1. rhombohedral Te₂As₂S (R3̄m), under 2 GPa pressure: r²SCAN+D3(BJ) lowest Γ-point phonon frequency excluding acoustic modes (imaginary reported as negative) 52.02 cm⁻¹
2. Ga3AlNAs3 (Amm2): GFN1-xTB (tight binding) lowest Γ-point phonon frequency excluding acoustic modes (imaginary reported as negative) 33.98 cm⁻¹
3. LaScGa2 (P4/mmm): DFT-PBEsol lowest Γ-point phonon frequency excluding acoustic modes (imaginary reported as negative) 88.92 cm⁻¹
4. tetragonal intermetallic ZrIn₃ (I4/mmm), (001) in-plane biaxial strain of -1.2%: DFT-HSE06 lowest Γ-point phonon frequency excluding acoustic modes (imaginary reported as negative) 79.72 cm⁻¹